Simulation summary

HSE06 hybrid DFT gives Cs4Cd2SeS3 (space group Cm) a conventional cell volume of 729.2 Å³ and a number of atoms in the cell of 20. DFT (PBEsol) gives Co2Cu2Ti (space group R-3m, no. 166) a conventional cell volume (hexagonal axes) of 174.1 Å³, a number of atoms in the cell of 15 and a volume per atom of 11.61 Å³. r2SCAN meta-GGA gives C3GaV4 (space group P6_3/mmc, no. 194) a unit cell volume of 165.3 Å³, a number of atoms in the cell of 16 and a volume per atom of 10.33 Å³. r2SCAN0 predicts that As2U (space group P4/nmm, no. 129) has a volume of the unit cell (Z = 2) of 134.9 Å³. r2SCAN meta-GGA gives B6AsN4 (space group P3) a volume of the unit cell of 730.6 Å³ and a number of atoms in the cell of 66. DFT (PBE) predicts that Al3As2P (space group P3m1, no. 156) has a cell volume (6 atoms) of 136.0 Å³ and a volume per atom of 22.67 Å³. r2SCAN+rVV10 gives PRuS (space group P2_1/c, no. 14) a unit cell volume (Z = 4) of 179.0 Å³ and a volume per atom of 14.92 Å³. MEAM (force field) gives Pd2Ni (space group C2/m) a unit cell volume of 164.2 Å³ and a number of formula units Z of 4. r2SCAN meta-GGA gives BaMo2Te4 (space group P-1, no. 2) a cell volume (14 atoms) of 411.9 Å³ and a volume per atom of 29.42 Å³. BEEF-vdW predicts that NPtTa3 (space group Pm-3m, no. 221) has a conventional cell volume of 75.48 Å³ and a number of atoms in the cell of 5. r2SCAN meta-GGA gives Na2O13W4 (space group P-1, no. 2) a unit cell volume (Z = 2) of 525.5 Å³. r2SCAN+U predicts that F9Na2NpRb3 (space group P-3m1, no. 164) has a unit cell volume of 268.9 Å³ and a number of formula units Z of 1. DFT (PBEsol) predicts that Co7Cu (space group Fm-3m, no. 225) has a unit cell volume (32 atoms) of 336.2 Å³ and a volume per atom of 10.51 Å³. r2SCANh predicts that As31Be8Cd8PSi16 (space group P1, no. 1) has a conventional cell volume of 1355 Å³ and a number of formula units Z of 1. HSE06 hybrid DFT predicts that Hg4Mg2S5Se (space group P1, no. 1) has a volume of the unit cell of 305.1 Å³, a number of atoms in the cell of 12 and a volume per atom of 25.42 Å³. r2SCAN-L predicts that Y3GaN (space group Pm-3m) has a volume of the unit cell of 105.5 Å³ and a number of formula units Z of 1. HSEsol gives CuInTe2 (space group I-42d, no. 122) a cell volume V of 470.9 Å³ and a number of formula units Z of 4. DFT (PBE) predicts that O3SnZn2 (space group P3m1, no. 156) has a cell volume V (Z = 1) of 86.34 Å³. DFT (PBE) predicts that GaKSe2 (space group I-42d, no. 122) has a unit-cell volume (Z = 4) of 487.9 Å³ and a volume per atom of 30.49 Å³. HSE06 hybrid DFT gives ScGa3O6 (space group P21/m) a cell volume V of 223.0 Å³ and a number of formula units Z of 2. DFT-LDA gives Ni2RhTa (space group P4/mmm, no. 123) a unit cell volume (Z = 1) of 49.67 Å³. BEEF-vdW gives BaNb3O8 (space group C2/m, no. 12) a volume of the unit cell of 437.3 Å³, a number of atoms in the cell of 24 and a volume per atom of 18.22 Å³. SevenNet-0 (machine-learned potential) predicts that Ag3CuS2 (space group I4_1/a, no. 88) has a unit cell volume (48 atoms) of 980.1 Å³. DFT (PBEsol) predicts that MgPd2Sr (space group R-3m, no. 166) has a volume of the unit cell (hexagonal axes, Z = 3) of 270.9 Å³.